## TiCo3Ir2Al2 (P-4m2)
r²SCAN results
interband part of Im ε(ω) at a photon energy of 0.5 eV: 22
interband part of Im ε(ω) at a photon energy of 0.75 eV: 13
interband part of Im ε(ω) at a photon energy of 1 eV: 19
interband part of Im ε(ω) at a photon energy of 1.25 eV: 21
interband part of Im ε(ω) at a photon energy of 1.5 eV: 25
interband part of Im ε(ω) at a photon energy of 2 eV: 29

## Cs2Au3Sb4 (Fmmm)
r²SCAN+rVV10 results
interband part of Im ε(ω) at a photon energy of 3 eV: 13
interband part of Im ε(ω) at a photon energy of 5 eV: 4.9

## La6CuAl (I4/mmm)
r²SCAN results
interband part of Im ε(ω) at a photon energy of 0.5 eV: 84
interband part of Im ε(ω) at a photon energy of 0.75 eV: 48
interband part of Im ε(ω) at a photon energy of 1 eV: 42
interband part of Im ε(ω) at a photon energy of 1.25 eV: 39
interband part of Im ε(ω) at a photon energy of 1.5 eV: 32
interband part of Im ε(ω) at a photon energy of 2 eV: 21

## Ta2NiP (P2_1/m)
r²SCAN results
interband part of Im ε(ω) at a photon energy of 3 eV: 16
interband part of Im ε(ω) at a photon energy of 5 eV: 12

## Sc6AsTe3S2 (C2/m)
r²SCAN results
interband part of Im ε(ω) at a photon energy of 3 eV: 6.4
interband part of Im ε(ω) at a photon energy of 5 eV: 7.8

## La2TaIr3Si4 (P-4m2)
r²SCAN results
interband part of Im ε(ω) at a photon energy of 0.5 eV: 58
interband part of Im ε(ω) at a photon energy of 0.75 eV: 44
interband part of Im ε(ω) at a photon energy of 1 eV: 23
interband part of Im ε(ω) at a photon energy of 1.25 eV: 21
interband part of Im ε(ω) at a photon energy of 1.5 eV: 22
interband part of Im ε(ω) at a photon energy of 2 eV: 16

## Y6In5Sn (Immm)
r²SCAN results
interband part of Im ε(ω) at a photon energy of 0.5 eV: 28
interband part of Im ε(ω) at a photon energy of 0.75 eV: 29
interband part of Im ε(ω) at a photon energy of 1 eV: 41
interband part of Im ε(ω) at a photon energy of 1.25 eV: 40
interband part of Im ε(ω) at a photon energy of 1.5 eV: 31
interband part of Im ε(ω) at a photon energy of 2 eV: 23

## La4RhIrSe2 (P2/m)
r²SCAN+rVV10 results
interband part of Im ε(ω) at a photon energy of 3 eV: 12
interband part of Im ε(ω) at a photon energy of 5 eV: 9.2

## BaScB12 (Fm-3m)
r²SCAN results
interband part of Im ε(ω) at a photon energy of 3 eV: 5.3
interband part of Im ε(ω) at a photon energy of 5 eV: 10

## ScNi4P3 (P4/mmm)
r²SCAN results
interband part of Im ε(ω) at a photon energy of 0.5 eV: 31
interband part of Im ε(ω) at a photon energy of 0.75 eV: 20
interband part of Im ε(ω) at a photon energy of 1 eV: 18
interband part of Im ε(ω) at a photon energy of 1.25 eV: 15
interband part of Im ε(ω) at a photon energy of 1.5 eV: 15
interband part of Im ε(ω) at a photon energy of 2 eV: 13

## TiRhPdIn (I-4m2)
r²SCAN results
interband part of Im ε(ω) at a photon energy of 3 eV: 20
interband part of Im ε(ω) at a photon energy of 5 eV: 8.3